yttrium chromium silicide YCr₆Si₆ (space group Amm2, orthorhombic) by r²SCAN => ρλ product along the least favorable axis 56.7 ×10⁻¹⁶ Ω m²
Y2CuSn3 (space group Fmmm) by r²SCAN => ρλ product along the least favorable axis 32.9 ×10⁻¹⁶ Ω m²
yttrium silver copper telluride YAgCuTe₃ (space group P2₁/m, monoclinic) by r2SCAN+rVV10 => ρλ product along the least favorable axis 81.3 ×10⁻¹⁶ Ω m²
Fe₃AsN (space group I4/mcm, tetragonal) by r²SCAN => ρλ product along the least favorable axis 47.6 ×10⁻¹⁶ Ω m²
Y-Zr-Zn compound YZrZn₁₇ (space group R3m, rhombohedral) by r²SCAN => ρλ product along the least favorable axis 22.9 ×10⁻¹⁶ Ω m²
Mg-Au compound MgAu₅ (space group C2/m, monoclinic) by r²SCAN => ρλ product along the least favorable axis 10.9 ×10⁻¹⁶ Ω m²
barium silver gold silicide Ba₂AgAu₄Si₃ (space group P4̄m2, tetragonal) by r²SCAN => ρλ product along the least favorable axis 35.3 ×10⁻¹⁶ Ω m²
Rh5GaSn2 (space group Pbam) by r²SCAN => ρλ product along the least favorable axis 26.2 ×10⁻¹⁶ Ω m²
Sc-Mo-Ag compound Sc₂MoAg (space group P4/mmm, tetragonal) by r²SCAN => ρλ product along the least favorable axis 12.3 ×10⁻¹⁶ Ω m²
gold bismuth selenide AuBi₂Se (space group R3̄m, rhombohedral) by r2SCAN+rVV10 => ρλ product along the least favorable axis 10.1 ×10⁻¹⁶ Ω m²
Rb2BaAcF8 (space group I-4m2) by r²SCAN => ρλ product along the least favorable axis 487 ×10⁻¹⁶ Ω m², transport spin polarisation -100 %
Y-Ir-Pd-Sn compound Y₃Ir₂PdSn₃ (space group P6̄2m, hexagonal) by r²SCAN => ρλ product along the least favorable axis 39.3 ×10⁻¹⁶ Ω m²
Ca-Ni-Ga compound Ca₃Ni₇Ga₂ (space group R3̄m, rhombohedral) by r²SCAN => ρλ product along the least favorable axis 23.4 ×10⁻¹⁶ Ω m²
La-Ag-Ga-Al compound La₂Ag₃GaAl₄ (space group P4̄m2, tetragonal) by r²SCAN => ρλ product along the least favorable axis 26.3 ×10⁻¹⁶ Ω m²
TiAsS (space group Immm, orthorhombic) by r²SCAN => ρλ product along the least favorable axis 272 ×10⁻¹⁶ Ω m²
calcium yttrium sulfide Ca₄Y₃S₈ (space group C2/m, monoclinic) by r²SCAN => ρλ product along the least favorable axis 62.7 ×10⁻¹⁶ Ω m²
La-Pt-Ga compound La₂Pt₉Ga (space group Cmmm, orthorhombic) by r²SCAN => ρλ product along the least favorable axis 20.5 ×10⁻¹⁶ Ω m²
Sc-Ru-Cu-In compound Sc₄Ru₂CuIn (space group R3̄m, rhombohedral) by r²SCAN => ρλ product along the least favorable axis 14.9 ×10⁻¹⁶ Ω m²
Sr-La-Y-Ru compound SrLa₂YRu (space group P4/mmm, tetragonal) by r²SCAN => ρλ product along the least favorable axis 27.1 ×10⁻¹⁶ Ω m²
La₂CF (space group R3m, rhombohedral) by r²SCAN => ρλ product along the least favorable axis 96.6 ×10⁻¹⁶ Ω m²
lithium neodymium silicide Li₂Nd₂Si₃ (space group Cmcm, orthorhombic) by r²SCAN => ρλ product along the least favorable axis 111 ×10⁻¹⁶ Ω m²
nickel palladium antimonide NiPd₃Sb₁₂ (space group R3̄, rhombohedral) by r2SCAN+rVV10 => ρλ product along the least favorable axis 20.3 ×10⁻¹⁶ Ω m²
copper manganese sulfide Cu₂MnS₃ (space group C2/m, monoclinic) by r²SCAN => ρλ product along the least favorable axis 66.8 ×10⁻¹⁶ Ω m², transport spin polarisation 93 %
SrAg2InGe (space group Imm2) by r²SCAN => ρλ product along the least favorable axis 21.3 ×10⁻¹⁶ Ω m²
Ba2PdPt3As4 (space group P-4m2) by r²SCAN => ρλ product along the least favorable axis 66.5 ×10⁻¹⁶ Ω m²
Au4Sb (space group I4/m) by r²SCAN => ρλ product along the least favorable axis 16.1 ×10⁻¹⁶ Ω m²
yttrium silver indium germanide Y₃AgIn₃Ge₂ (space group P6̄2m, hexagonal) by r²SCAN => ρλ product along the least favorable axis 26.2 ×10⁻¹⁶ Ω m²
Ag-In-Ga compound AgIn₂Ga₅ (space group P2₁/m, monoclinic) by r²SCAN => ρλ product along the least favorable axis 17.8 ×10⁻¹⁶ Ω m²
lanthanum rhodium tin boride La₂Rh₆SnB (space group R3̄m, rhombohedral) by r²SCAN => ρλ product along the least favorable axis 24.4 ×10⁻¹⁶ Ω m²
lanthanum gallium germanide La₃Ga₂Ge₃ (space group I4cm, tetragonal) by r²SCAN => ρλ product along the least favorable axis 42.0 ×10⁻¹⁶ Ω m²
strontium nickel palladium germanide Sr₂NiPd₄Ge₃ (space group P4̄m2, tetragonal) by r²SCAN => ρλ product along the least favorable axis 42.3 ×10⁻¹⁶ Ω m²
Zr-Zn compound Zr₃Zn (space group Pmma, orthorhombic) by r²SCAN => ρλ product along the least favorable axis 39.3 ×10⁻¹⁶ Ω m²